Calculated properties

r²SCAN+rVV10 predicts that tetragonal Y2Se3 [P42/nmc, no. 137] has a total spin moment of 0.00 μB per formula unit.
r2SCAN predicts that tetragonal Be2SnGeP4 [I-4, no. 82] has a total spin moment of 0.00 μB per formula unit.
r²SCAN+rVV10 gives Sr2CdAs2 [Cmc21] a total spin moment of 0.00 μB per formula unit.
r2SCAN predicts that orthorhombic CuMgGaO4 [Imma, no. 74] has a total spin moment of 0.00 μB per formula unit.